DFT results

[DFT (r2SCAN)] SrPbOSe2 (space group Pnma, orthorhombic): unit cell volume = 493.1 Å³, number of formula units Z = 4, volume per atom = 24.66 Å³
[DFT (r2SCAN)] Li2BaGeO4 (space group I-42m, tetragonal): conventional cell volume = 207.8 Å³, number of atoms in the cell = 16, volume per atom = 12.99 Å³
[DFT (PBEsol)] CrB-type HfNi: cell volume (Z = 4) = 125.0 Å³, volume per atom = 15.63 Å³
[r2SCAN+rVV10] VPb2Cl6 (space group C2/m): conventional cell volume = 457.2 Å³, number of formula units Z = 2